Simulation summary

CsAuCl6 (R-3m) by r2SCAN+rVV10 → net moment per formula unit 0.00 μB
LaNi4B (P6/mmm) by DFT-r2SCAN → net moment per formula unit 0.00 μB
MnFeCo6 (I4/mmm) by BEEF-vdW (remark: another spin order may be lower) → net moment per formula unit 12.25 μB
MgInAlSiO6 (P2_1) by DFT-r2SCAN → net moment per formula unit 0.00 μB